{"compound": "Sr2Mn(PO4)(P2O7)", "space_group": "P21/c", "method": "r2SCAN+U shifted to the HSE06 gap", "onset of direct absorption at 1 per μm [eV]": 3.50, "theoretical onset above band gap [eV]": 0.52, "onset of direct absorption at 10 per μm [eV]": 4.24, "direct absorption at 589 nm [per μm]": 0.00, "efficiency of an ideal solar cell 0.5 μm thick by direct absorption [%]": 1.8}
{"compound": "chalcopyrite BeGeAs2", "method": "DFT-PBEsol", "lowest optical phonon at the zone centre (negative if imaginary) [cm⁻¹]": 95.21, "mean lattice thermal conductivity at 300 K [W/(m K)]": 40.63, "lattice thermal conductivity across the c axis at 300 K [W/(m K)]": 40.58, "lattice thermal conductivity along the c axis at 300 K [W/(m K)]": 40.74, "mean lattice thermal conductivity at 300 K with a single isotope of each element [W/(m K)]": 42.49}
{"compound": "BaAuSb", "space_group": "P63/mmc", "method": "r2SCAN+rVV10", "theoretical band gap [eV]": 0.00}
{"compound": "GdNiZn", "space_group": "P-62m", "method": "DFT-r2SCAN", "formation energy [eV/atom]": -0.38}